{"formula": "Sr2Pb", "sg": "Fm-3m, no. 225", "xc": "DFT (r2SCAN)", "lowest optical phonon at the zone centre (negative if imaginary) [cm⁻¹]": 90.71, "mean linear thermal expansion coefficient at 300 K [10⁻⁶/K]": 15.70, "mean Grüneisen parameter at 300 K": 1.271, "heat capacity at constant pressure at 300 K [J/(mol K)]": 75.09, "entropy at 298.15 K [J/(mol K)]": 149.49}
{"formula": "Ni7Sn", "sg": "P-6m2", "xc": "PBEsol+DMFT", "electronic heat capacity coefficient γ [mJ/(mol K²)]": 96.32}
{"formula": "ZrTiF6", "sg": "R-3m, no. 166", "xc": "r2SCAN+U", "vibrational entropy (50 K) [J/(mol K)]": 24.0, "vibrational entropy (100 K) [J/(mol K)]": 71.2, "vibrational entropy (200 K) [J/(mol K)]": 155.2, "vibrational entropy (298 K) [J/(mol K)]": 219.2, "vibrational entropy (600 K) [J/(mol K)]": 346.4, "vibrational entropy (1000 K) [J/(mol K)]": 445.6}
{"formula": "Ag2Au2Ga", "sg": "Cmcm, no. 63", "xc": "DFT (r2SCAN)", "energy above hull [meV/atom]": 65, "cohesive energy [eV/atom]": 3.15, "states at Fermi level [per eV per atom]": 0.32, "unenhanced Sommerfeld coefficient [mJ/(mol K²)]": 3.75, "density [g/cm³]": 12.66, "formation energy with spin-orbit coupling [eV/atom]": -0.062}
{"formula": "Ca2AuBi", "sg": "Fm-3m", "xc": "PET-OMAD-S (machine-learned potential)", "lowest optical phonon at the zone centre (negative if imaginary) [cm⁻¹]": 41.50, "mean linear thermal expansion coefficient at 300 K [10⁻⁶/K]": 25.18, "mean Grüneisen parameter at 300 K": 2.254, "heat capacity at constant pressure at 300 K [J/(mol K)]": 102.16, "entropy at 298.15 K [J/(mol K)]": 194.96}
{"formula": "Rb3PaPu2Se6", "sg": "C2/m, no. 12", "xc": "r2SCAN+rVV10", "energy above hull [meV/atom]": 0.0, "cohesive energy [eV/atom]": 4.50, "states at Fermi level [per eV per atom]": 0.80, "unenhanced Sommerfeld coefficient [mJ/(mol K²)]": 22.6, "density [g/cm³]": 6.30, "formation energy with spin-orbit coupling [eV/atom]": -1.730}
{"formula": "MoO2", "sg": "R3m, no. 160", "xc": "r2SCAN+U+rVV10", "vibrational entropy (50 K) [J/(mol K)]": 1.8, "vibrational entropy (100 K) [J/(mol K)]": 6.9, "vibrational entropy (200 K) [J/(mol K)]": 22.5, "vibrational entropy (298 K) [J/(mol K)]": 39.9, "vibrational entropy (600 K) [J/(mol K)]": 81.9, "vibrational entropy (1000 K) [J/(mol K)]": 117.6, "observed": "MoO2 (P21/c): standard entropy = 46 J/(mol K)"}
{"formula": "DyCr4Al8", "sg": "I4/mmm, no. 139", "xc": "DFT (r2SCAN)", "vibrational entropy (50 K) [J/(mol K)]": 14, "vibrational entropy (100 K) [J/(mol K)]": 75, "vibrational entropy (200 K) [J/(mol K)]": 216, "vibrational entropy (298 K) [J/(mol K)]": 325, "vibrational entropy (600 K) [J/(mol K)]": 538, "vibrational entropy (1000 K) [J/(mol K)]": 701}
{"formula": "GaRuF6", "sg": "R-3, no. 148", "xc": "DFT (r2SCAN)", "vibrational entropy (50 K) [J/(mol K)]": 9.6, "vibrational entropy (100 K) [J/(mol K)]": 40.0, "vibrational entropy (200 K) [J/(mol K)]": 111.2, "vibrational entropy (298 K) [J/(mol K)]": 170.4, "vibrational entropy (600 K) [J/(mol K)]": 295.2, "vibrational entropy (1000 K) [J/(mol K)]": 393.6}
{"formula": "YCoAlGa", "sg": "Cmc21, no. 36", "xc": "PBEsol+DMFT", "electronic heat capacity coefficient γ [mJ/(mol K²)]": 9.224}
{"formula": "SrLa5Bi6", "sg": "C2/m", "xc": "r2SCAN+rVV10", "energy above hull [meV/atom]": 32, "cohesive energy [eV/atom]": 4.42, "states at Fermi level [per eV per atom]": 0.39, "unenhanced Sommerfeld coefficient [mJ/(mol K²)]": 11.2, "density [g/cm³]": 7.67, "formation energy with spin-orbit coupling [eV/atom]": -1.242}
{"formula": "ZrTiSi4", "sg": "Amm2, no. 38", "xc": "PBEsol+DMFT", "electronic heat capacity coefficient γ [mJ/(mol K²)]": 3.132}
{"formula": "Ag2ZnBi", "sg": "P4/mmm, no. 123", "xc": "DFT (r2SCAN)", "energy above hull [meV/atom]": 140, "cohesive energy [eV/atom]": 2.26, "states at Fermi level [per eV per atom]": 0.28, "unenhanced Sommerfeld coefficient [mJ/(mol K²)]": 2.64, "density [g/cm³]": 10.11, "formation energy with spin-orbit coupling [eV/atom]": 0.129}
{"formula": "LaCuP2", "sg": "Fmm2", "xc": "DFT (r2SCAN)", "energy above hull [meV/atom]": 11, "cohesive energy [eV/atom]": 4.67, "states at Fermi level [per eV per atom]": 0.20, "unenhanced Sommerfeld coefficient [mJ/(mol K²)]": 1.92, "density [g/cm³]": 5.73}
{"formula": "Ruddlesden-Popper Sr2TiO4", "sg": "I4/mmm", "xc": "r2SCAN, quasi-harmonic to first order, at constant pressure, with the electrons' part, if any", "heat capacity at constant pressure at 300 K by r2SCAN [J/(mol K)]": 146.3, "observed": "heat capacity = 144 J/(mol K) (298 K)"}
{"formula": "Sr3MnN3", "sg": "P63/m", "xc": "PBEsol+DMFT", "electronic heat capacity coefficient γ [mJ/(mol K²)]": 42.847}